Calculated properties

Within r2SCAN + SOC, cubic GeV4Se4S4 (#216) is found to have an orbital moments (spins along c, V) of -0.018 μB and an orbital moments (spins along a, V) of -0.021 μB.
V2MoSe6 (C2/m) was studied in r2SCAN + SOC, where its orbital moments (spins along [0.68 0 1], V) equals -0.008 μB and its orbital moments (spins along b, V) equals -0.008 μB.
Within r2SCAN + SOC, rhombohedral Co3NiAs3S5 (#146) is found to have an orbital moments (spins along c, Ni) of 0.023 μB and an orbital moments (spins along c, Co) of 0.022 μB.
Within r2SCAN + SOC, tetragonal Ga2Rh4NiSc (#123) is found to have an orbital moments (spins along c, Ni) of 0.064 μB and an orbital moments (spins along a, Ni) of 0.087 μB.
Within r2SCAN + SOC, orthorhombic IrNiCrMo (#47) is found to have an orbital moments (spins along b, Cr) of 0.022 μB and an orbital moments (spins along b, Ni) of 0.014 μB.
Within r2SCAN + SOC, tetragonal Co4VTi5 (#123) is found to have an orbital moments (spins along c, V) of -0.020 μB and an orbital moments (spins along a, V) of -0.019 μB.
Within r2SCAN + SOC, tetragonal GaIrRhV (#119) is found to have an orbital moments (spins along [1 −1 0], V) of 0.002 μB, an orbital moments (spins along [1 −1 0], Rh) of -0.003 μB, an orbital moments (spins along c, V) of 0.025 μB, an orbital moments (spins along c, Rh) of 0.000 μB and an orbital moments (spins along c, Ir) of 0.008 μB.
ScZrMnNi3 (R3m) was studied in r2SCAN + SOC, where its orbital moments (spins along c, Sc) equals -0.005 μB and its orbital moments (spins along c, Ni) equals 0.019 μB.
cubic RhFe2Si (#216) was studied in r2SCAN + SOC, where its orbital moments (spins along a, Rh) equals 0.008 μB.
MnRh2Ir8 (C2/m) was studied in r2SCAN + SOC, where its orbital moments (spins along b, Mn) equals 0.092 μB.
Within r2SCAN + SOC, cubic CuPtPdMn (#216) is found to have an orbital moments (spins along [110], Cu) of 0.003 μB.
Within r2SCAN + SOC, tetragonal Ir2RhMn (#119) is found to have an orbital moments (spins along c, Mn) of 0.047 μB and an orbital moments (spins along a, Mn) of 0.054 μB.
Within r2SCAN + SOC, cubic Rh2VMg (#225) is found to have an orbital moments (spins along c, V) of -0.013 μB.
Within r2SCAN + SOC, tetragonal Ru2VTi3 (#123) is found to have an orbital moments (spins along c, V) of -0.022 μB and an orbital moments (spins along a, V) of -0.019 μB.
Within r2SCAN + SOC, tetragonal Ga2Pt2NiMnTi2 (#115) is found to have an orbital moments (spins along b, Ga) of 0.001 μB.
Within r2SCAN + SOC, tetragonal RuMnY2Si2 (#115) is found to have an orbital moments (spins along a, Ru) of -0.003 μB.